Compound  Space group  Functional  Result
Ca3LuNP2  Immm  MACE-MPA-0 (machine-learned potential)  unit cell volume (Z = 2) 305.1 Å³
Au5Ag  P4/mmm  r2SCAN meta-GGA  unit cell volume (6 atoms) 105.0 Å³
chalcopyrite CuInS2  I-42d, #122  PET-OMAD-S+D3(BJ) (machine-learned potential)  unit cell volume 322.2 Å³; number of atoms in the cell 16; volume per atom 20.14 Å³
K2BaPtO4  I-4m2, #119  OFR2  unit cell volume (16 atoms) 271.4 Å³